Calculated properties

We ran r²SCAN+U on UK2Si6O15 (No. 15) and found that its magnetic moment per atom is 0.08 μB per atom.

When the copper telluride CuTe (No. 160) is calculated with r²SCAN+rVV10, the magnetic moment per atom is 0.00 μB per atom.

When Ti2SeS2 (P-1) is calculated with r²SCAN+rVV10 (remark: the magnetic order is undecided), the magnetic moment per atom is 0.00 μB per atom.

We ran r2SCAN meta-GGA on Sc6Co5Cu3Sn6 intermetallic (No. 156) and found that its magnetic moment per atom is 0.00 μB per atom.

When γ′-Co3Ti (-1.5% biaxial strain in the (001) plane) is calculated with r2SCAN meta-GGA (remark: doubtful), the magnetic moment per atom is 0.70 μB per atom.

When La4PdCu3 intermetallic (No. 25) is calculated with r2SCAN meta-GGA, the magnetic moment per atom is 0.03 μB per atom.

When Fe6CoCuSr8O24 (No. 221) is calculated with r2SCAN meta-GGA, the magnetic moment per atom is 0.60 μB per atom.

When Ni9AuSn2 intermetallic (No. 123) is calculated with DFT-LDA (remark: doubtful: the smearing may have much effect on the result), the magnetic moment per atom is 0.06 μB per atom.

We ran r2SCAN meta-GGA on L21 InAu2Gd and found that its magnetic moment per atom is 0.00 μB per atom.

We ran r²SCAN+U+rVV10 on MnFeO3H (No. 59) and found that its magnetic moment per atom is 0.00 μB per atom.

We ran r²SCAN-L on TiAlBr6 (R-3) and found that its magnetic moment per atom is 0.12 μB per atom.

We ran r2SCAN meta-GGA on Al4PtIrNi8Ti2 (No. 35) and found that its magnetic moment per atom is 0.00 μB per atom.